Calculated properties

When Ti6Fe2Co3Ir (space group I4mm) is calculated with r2SCAN+rVV10 (remark: doubtful; another spin order may be lower), the magnetic moment is 3.54 μB per formula unit.

We ran r²SCAN on ScBi3V2O9 (space group C2/m) (remark: another spin order may be lower) and found that its net moment per formula unit is 1.99 μB.

We ran r2SCAN+rVV10 on KCaScS3 (space group P21/m, monoclinic) and found that its total magnetic moment is 0.00 μB/formula unit.

When TaTi3Co12 (space group Immm, orthorhombic) is calculated with r²SCAN (remark: doubtful; another spin order may be lower), the total spin moment per formula unit is 14.29 μB.

When Ba3In2O6 (space group I4/mmm, tetragonal) is calculated with HSE06, the net moment is 0.00 μB/formula unit.

When NbWSi4 (space group P4/mmm, tetragonal) is calculated with r²SCAN, the net moment is 0.00 μB/formula unit.

When RbZr3C2O2 (space group P3m1, trigonal) is calculated with r²SCAN, the net magnetic moment is 0.00 μB/formula unit.

When SrAlSbTe4 (space group Ama2, orthorhombic) is calculated with r²SCAN, the net moment per formula unit is 0.00 μB.